Simulation summary

ordered Ba$_{0.5}$Sr$_{0.5}$PdGa (space group #164) / HSE06 / unit-cell volume (6 atoms) 157.5 Å³
ScTcB$_2$ (space group #109) / r2SCAN / unit-cell volume (Z = 4) 174.9 Å³ / volume per atom 10.93 Å³
CsGdZnTe$_3$ (space group #63) / PBE / unit-cell volume (24 atoms) 916.8 Å³
TaNiCo4 (space group F-43m) / HSE06 (remark: doubtful: the run may have ended in a false, metastable or unconverged electronic or spin state) / unit-cell volume (24 atoms) 294.6 Å³